D022 TiAl3 [I4/mmm] by PBEsol -> absolute entropy at 298.15 K 89.52 J/(mol K); vs measured: standard entropy 94.6 J/(mol K) (γ, 298 K)
IrPt [R3̄m, rhombohedral] by PET-OMAD-S (machine-learned potential) -> absolute entropy at 298.15 K 74.86 J/(mol K)
PtCu₃ [P6₃/mmc, hexagonal] by r2SCAN -> absolute entropy at 298.15 K 139.48 J/(mol K)
Ba2CaS3 [P-3m1] by PET-OMAD-S (machine-learned potential) -> absolute entropy at 298.15 K 218.34 J/(mol K)
CaS₂ [I4/mcm, tetragonal] by PET-OMAD-S (machine-learned potential) -> absolute entropy at 298.15 K 83.40 J/(mol K)
InSiCN [P3m1, trigonal] by PET-OMAD-S (machine-learned potential) -> absolute entropy at 298.15 K 62.40 J/(mol K)
SrCuP [P-6m2] by PET-OMAD-S (machine-learned potential) -> absolute entropy at 298.15 K 99.18 J/(mol K)
MgScNO [P4/mmm, tetragonal] by r2SCAN -> absolute entropy at 298.15 K 60.72 J/(mol K)
NbPt [P4/mmm, tetragonal] by r2SCAN -> absolute entropy at 298.15 K 69.78 J/(mol K)
ScYN₂ [P4/nmm, tetragonal] by PBEsol -> absolute entropy at 298.15 K 75.64 J/(mol K)
Ru by PBEsol -> absolute entropy at 298.15 K 27.47 J/(mol K); vs measured: standard entropy 29 J/(mol K) (298 K)
ZrAl₂Ge [I4/mmm, tetragonal] by r2SCAN -> absolute entropy at 298.15 K 113.56 J/(mol K)
TiRhAl₂ [P6̄m2, hexagonal] by PBEsol -> absolute entropy at 298.15 K 106.92 J/(mol K)
Mg4SiGe [R-3m] by PET-OMAD-S (machine-learned potential) -> absolute entropy at 298.15 K 168.90 J/(mol K)
SrGa₂P₂ [P6₃/mmc, hexagonal] by r2SCAN -> absolute entropy at 298.15 K 151.85 J/(mol K)
Ca2AsI [R-3m] by LDA -> absolute entropy at 298.15 K 154.00 J/(mol K)
ordered Sr₀.₅Ca₀.₅Te [R3̄m, rhombohedral] by PBEsol -> absolute entropy at 298.15 K 86.32 J/(mol K)
TiVC₂ [P6̄m2, hexagonal] by PET-OMAD-S (machine-learned potential) -> absolute entropy at 298.15 K 52.52 J/(mol K)
HfSiC₂ [P6₃mc, hexagonal] by PET-OMAD-S (machine-learned potential) -> absolute entropy at 298.15 K 71.68 J/(mol K)
CaMgS₂ [R3̄m, rhombohedral] by PET-OMAD-S (machine-learned potential) -> absolute entropy at 298.15 K 107.92 J/(mol K)
PtRh [R3̄m, rhombohedral] by PET-OMAD-S (machine-learned potential) -> absolute entropy at 298.15 K 69.42 J/(mol K)
SrSe [P6₃/mmc, hexagonal] by LDA -> absolute entropy at 298.15 K 81.28 J/(mol K)
ordered MgSe₀.₅Te₀.₅ [P3m1, trigonal] by r2SCAN -> absolute entropy at 298.15 K 70.46 J/(mol K)
Sc₄YN₅ [I4/m, tetragonal] by PBEsol -> absolute entropy at 298.15 K 166.6 J/(mol K)
4H-SiC [P6₃mc, hexagonal] by PET-OMAD-S (machine-learned potential) -> absolute entropy at 298.15 K 17.394 J/(mol K); vs measured: SiC (phase not stated): standard entropy 3.97 cal/(mol K) (298 K)
CaSnSe2 [R-3m] by LDA -> absolute entropy at 298.15 K 162.68 J/(mol K)
Ag3In [P-6m2] by PBEsol -> absolute entropy at 298.15 K 182.48 J/(mol K)
HfSnSe [P4/nmm, tetragonal] by PET-OMAD-S (machine-learned potential) -> absolute entropy at 298.15 K 116.10 J/(mol K)
KMgSb [P4/nmm] by PBEsol -> absolute entropy at 298.15 K 118.05 J/(mol K)
MgMoN₂ [P6₃/mmc, hexagonal], pressure: 3 GPa by PBEsol -> absolute entropy at 298.15 K 48.00 J/(mol K)
BiSO [I4/mmm, tetragonal] by PET-OMAD-S (machine-learned potential) -> absolute entropy at 298.15 K 93.21 J/(mol K)
AuCoO₂ [R3̄m, rhombohedral] by PET-OMAD-S (machine-learned potential) -> absolute entropy at 298.15 K 76.60 J/(mol K)